According to r²SCAN, SrSO4 in P21/c (at 300 K) has a volumetric specific heat at constant volume of 2.09 MJ/(m³ K).

At the r²SCAN level, intermetallic CuAgGa in P4/nmm, #129 shows a volume of 14.7 Å³/atom.

According to r²SCAN+U, the francium manganese fluoride Fr3MnF6 in I4/mmm, #139 has a Nv at 300 K of 3e+20 cm^-3, an energy offset ΔE to the next same-spin valence band of 1.87 eV and a magnitude of the VBM offset between spin channels of 2.25 eV.

According to vdW-DF3-opt1, the cesium sodium hafnium selenide Cs2Na2HfSe4 in C222, #21 has a theoretical Eg of 2.38 eV.